Compound & Functional & Remark & Result \\
\hline
Y$_2$BiO$_2$(103) (I4/mmm) covered by Sb(0001) (R$\bar{3}$m) & r2SCAN+rVV10 & - & ideal work of separation (W$_{sep}$) 0.657 J m⁻²; d$_{min}$ (film–substrate) 3.16 Å; contact potential difference Φ(Sb) − Φ(Y$_2$BiO$_2$) 0.773 eV \\
P-6m2 TaN(11-20) on P63/mcm Ti5Si3(0001), fit 3 & r2SCAN+rVV10 & - & ideal work of separation (W$_{sep}$) 4.19 J m⁻²; d$_{min}$ (film–substrate) 1.92 Å; contact potential difference Φ(TaN) − Φ(Ti$_5$Si$_3$) 1.74 eV \\
GaAs(111)B (F$\bar{4}$3m) covered by MgI$_2$(0001) (P$\bar{3}$m1) & r2SCAN+rVV10 & - & ideal work of separation (W$_{sep}$) 0.239 J m⁻²; d$_{min}$ (film–substrate) 2.90 Å; interfacial dipole energy -0.904 eV \\
Cu$_2$ZnSnSe$_4$(100) (I$\bar{4}$) covered by Y$_2$BiO$_2$(001) (I4/mmm) & r2SCAN+rVV10 & this method failed a lab check: work of separation & ideal work of separation (W$_{sep}$) 2.32 J m⁻² \\
P42/mnm IrO2(110) on Pc Ag2ZnSiS4(010) & r2SCAN+rVV10 & this method failed a lab check: work of separation & ideal work of separation (W$_{sep}$) 1.56 J m⁻² \\
LaOS(110) (Cmce) covered by TiAl$_3$(101) (I4/mmm) & r2SCAN+rVV10 & this method failed a lab check: work of separation & ideal work of separation (W$_{sep}$) 2.11 J m⁻² \\
ZnIn$_2$Se$_4$(001) (I$\bar{4}$) covered by NbN(10$\bar{1}$2) (P$\bar{6}$m2), lattice match 4 & r2SCAN+rVV10 & this method failed a lab check: work of separation & ideal work of separation (W$_{sep}$) 2.54 J m⁻² \\
film of Pd(111) on TaSi$_2$(10$\bar{1}$1) & r2SCAN+rVV10 & this method failed its lab check & separation work 4.33 J m⁻²; work of adhesion W$_{ad}$ (at most 2γ_metal) 3.78 J m⁻²; contact angle (CA) 0 deg \\